MgTiIrIn in F4̄3m was studied in r2SCAN meta-GGA, where its volume of the conventional unit cell (Z = 4) equals 265.3 Å³.
Within revPBE, Li2O in Fm-3m is found to have a volume of the conventional unit cell (Z = 4) of 102.8 Å³ and a volume per atom of 8.570 Å³.
Within DFT (PBEsol), BaRhIrSn₂ in P4/nmm is found to have a volume of the conventional unit cell (Z = 2) of 227.5 Å³.
CaBeSbH in P3m1 was studied in r2SCAN meta-GGA, where its volume of the conventional unit cell equals 69.66 Å³ and its number of atoms in the cell equals 4.
FeW4(N3)23NBr in P1 was studied in r²SCAN+rVV10, where its volume of the conventional unit cell equals 1123 Å³ and its number of formula units Z equals 1.
Within DFT (PBEsol), Ag₈In₃ in C2/m is found to have a volume of the conventional unit cell (22 atoms) of 392.9 Å³.
Pt6AgAu5 in I4mm was studied in EAM (force field), where its volume of the conventional unit cell (24 atoms) equals 384.3 Å³.
Within r2SCAN meta-GGA, α-strontium disilicide is found to have a volume of the conventional unit cell of 280.3 Å³ and a number of atoms in the cell of 12.